First-principles data

IrO2 [P42/mnm] by SCAN -> unit cell volume 63.30 Å³, number of formula units Z 2, volume per atom 10.55 Å³
Pb6STe5 [C2/m] by PBEsol -> unit cell volume 768.1 Å³, number of atoms in the cell 24
tetragonal Co4Pt5Zn [P4/mmm, #123] by MACE-MPA-0 (machine-learned potential) -> unit cell volume 137.1 Å³, number of formula units Z 1
hexagonal Hf4InC2As [P-6m2, #187] by r2SCAN -> unit cell volume 133.8 Å³, number of atoms in the cell 8, volume per atom 16.73 Å³
tetragonal LiLuCl4 [I4_1/a, #88] by r2SCAN -> unit cell volume 522.4 Å³, number of formula units Z 4
tetragonal KRb3Sr4BiAs3 [I4mm, #107] by HSE06 -> unit cell volume 1000 Å³, number of formula units Z 2
orthorhombic Zn3Se2Te [F222, #22] by PET-MAD-S 1.6 (machine-learned potential) -> unit cell volume 590.1 Å³, number of formula units Z 4, volume per atom 24.59 Å³
monoclinic MoTa3O8 [Cm, #8] by PBE -> unit cell volume 320.9 Å³, number of formula units Z 2
tetragonal Mg2CdAs2 [P-4m2, #115] by MACE-MPA-0 (machine-learned potential) -> unit cell volume (5 atoms) 111.1 Å³
Zn2GaNO2 [Cmc21] by LDA -> unit cell volume (24 atoms) 271.8 Å³
tetragonal Ta4VW5 [P4/mmm, #123] by r2SCAN+rVV10 -> unit cell volume 162.0 Å³, number of formula units Z 1
monoclinic ordered Hf0.5Ti0.5NbO4 [P2/m, #10] by MACE-MPA-0 (machine-learned potential) -> unit cell volume 144.9 Å³, number of atoms in the cell 12
orthorhombic CaH(NH2) [Pnma, #62] by r2SCAN -> unit cell volume 239.6 Å³, number of formula units Z 4, volume per atom 11.98 Å³
Zn4Te3S [P-43m] by PBE -> unit cell volume 218.3 Å³, number of formula units Z 1
AgVF5 [Pnma] by PBE+U -> unit cell volume (Z = 4) 454.4 Å³, volume per atom 16.23 Å³
monoclinic NbMoS3Se [Cm, #8] by rVV10 -> unit cell volume (24 atoms) 478.3 Å³, volume per atom 19.93 Å³